Q: What does r2SCAN with HSE06 band edges give for Ti3Rh5 on GaN(000-1) (remark: this method failed its lab check)?
A: The electron barrier is 0.59 eV and the hole barrier is 2.56 eV.

Q: What does r2SCAN+rVV10 give for Cs₂MnCl₅Br (space group I4mm)?
A: The largest spin moment on one atom is 3.036 μB.

Task: estimate the r2SCAN meta-GGA result for LaPt₁₀Bi intermetallic (space group Pmmm).
Answer: interband ε2 (3 eV) 16 and interband ε2 (5 eV) 6.6

Q: What does HSE06 hybrid DFT give for ordered Mg₀.₂₅Zn₀.₇₅S₀.₇₅Se₀.₂₅ (space group R3m)?
A: The calculated smallest direct gap is 3.226 eV.

Task: estimate the r2SCAN+rVV10 result for the iridium telluride Ir₃Te₈ (space group R-3).
Answer: density of states within about 0.4 eV of the Fermi level 0.320 states/eV per atom

Q: What does r2SCAN+U give for the holmium iron oxide Ho₂Fe₂O₇ (space group Fd-3m)?
A: The nearest neighbours (Fe–O) is 1.94 Å and the nearest neighbours (Ho–O) is 2.16 Å.

Task: estimate the r2SCAN meta-GGA result for KBa₂P₅O₁₅ (space group Pc).
Answer: powder d 0.39 pm/V, largest d with pump and harmonic polarised alike 0.71 pm/V and Miller ratio 0.114 pm/V

Task: estimate the Boltzmann equation in r2SCAN+rVV10 result for BeCdGe2P4 (space group I-4).
Answer: share of the lattice thermal conductivity that is tunnelling between modes at 300 K by the Boltzmann equation in r2SCAN 0.27 %, ratio of the best direction's lattice thermal conductivity to the worst's at 300 K by the Boltzmann equation in r2SCAN 1.22, lattice thermal conductivity in its worst direction at 300 K by the Boltzmann equation in r2SCAN 17.73 W/(m K), mean width of the phonons, as a share of their frequency, at 300 K by the Boltzmann equation in r2SCAN 0.47 % and mean lattice thermal conductivity in r2SCAN with dispersion forces at 300 K 20.36 W/(m K)